HgIn2Se4 (space group I-42m); DFT (r2SCAN); bulk modulus: 32 GPa
(100)-oriented Mn₇YO₁₂ surface (space group Im3̄, cubic), YMn₃O₄-terminated, with 2 O beneath; DFT (r2SCAN); work function: 2.86 eV
(0001)-oriented BiTi surface (space group P6₃/mmc, hexagonal), terminated by a half-occupied layer of Bi, with Ti beneath; DFT (r2SCAN); tensile surface stress averaged over directions: 0.3 N/m
1T-PdTe₂; r2SCAN, corrected for spin-orbit coupling; energy of formation: -0.33 eV/atom; vs observed: formation enthalpy = -75.75 kJ/mol (298.15 K, solution calorimetry)
MnZnBr₄ (space group R3̄m, rhombohedral); r2SCAN+U+rVV10; electron mass (in the ab plane): 0.55 m_e; electron mass (along c): 40 m_e
NiTaRb₂S₄ (space group Fddd, orthorhombic); r2SCAN+rVV10; energy of formation: -1.23 eV/atom
Ga₂SrO₄ (space group C2, monoclinic), at the lattice parameters of SrAl₂O₄; DFT (r2SCAN); static permittivity: 10.2; vs observed: unstrained Ga2SrO4 (phase not stated): static permittivity = 9.2 (ceramic, at microwave frequency, sintered at 1275 C)
tetradymite-type Sb₂Te₂Se; r2SCAN + spin-orbit coupling (remark: The undoped crystal's own electrons and holes change the coefficient by 10 μV/K or more up to 10¹⁸ per cm³ at 300 K, up to 10¹⁹ at 600 K and up to 10²⁰ at 900 K, and the second set's often at heavier doping and lower temperature too. Those values hang on the gap, and on giving electrons and holes the same relaxation time. r2SCAN usually makes a gap too narrow. HSE06 gives these bands a gap of 0.03 eV); undoped Seebeck coefficient (a, 300 K): -66 μV/K; undoped Seebeck coefficient (c, 300 K): 152 μV/K; undoped Seebeck coefficient (c, 600 K): 228 μV/K; undoped Seebeck coefficient (c, 900 K): 220 μV/K